1. CaRuIrP2 (space group I-4m2): r²SCAN abs. cross section per particle volume (small sphere in water, 400–700 nm) 17 μm²/μm³, abs. cross section per particle volume (small sphere in water, 700–1350 nm) 5.1 μm²/μm³
2. Ta$_4$WRu$_3$ (space group I4/mmm): r²SCAN abs. cross section per particle volume (small sphere in water, 400–700 nm) 7.2 μm²/μm³, abs. cross section per particle volume (small sphere in water, 700–1350 nm) 4.6 μm²/μm³
3. Sc$_3$ZrRh$_4$ (space group R-3m): r²SCAN abs. cross section per particle volume (small sphere in water, 400–700 nm) 19 μm²/μm³, abs. cross section per particle volume (small sphere in water, 700–1350 nm) 7.2 μm²/μm³
4. LaMnNi$_3$Al (space group P-6m2): r²SCAN abs. cross section per particle volume (small sphere in water, 400–700 nm) 16 μm²/μm³, abs. cross section per particle volume (small sphere in water, 700–1350 nm) 5.5 μm²/μm³
5. NbB (space group Pnma): r²SCAN abs. cross section per particle volume (small sphere in water, 400–700 nm) 12 μm²/μm³, abs. cross section per particle volume (small sphere in water, 700–1350 nm) 4.7 μm²/μm³
6. Ba$_2$CoIr (space group R3m): r²SCAN+rVV10 abs. cross section per particle volume (small sphere in water, 400–700 nm) 17 μm²/μm³, abs. cross section per particle volume (small sphere in water, 700–1350 nm) 6.9 μm²/μm³
7. ZrCu$_4$Ga (space group F-43m): r²SCAN abs. cross section per particle volume (small sphere in water, 400–700 nm) 14 μm²/μm³, abs. cross section per particle volume (small sphere in water, 700–1350 nm) 1.9 μm²/μm³
8. Li$_3$Cu$_4$Ga$_2$ (space group P-3m1): r²SCAN abs. cross section per particle volume (small sphere in water, 400–700 nm) 39 μm²/μm³, abs. cross section per particle volume (small sphere in water, 700–1350 nm) 1.3 μm²/μm³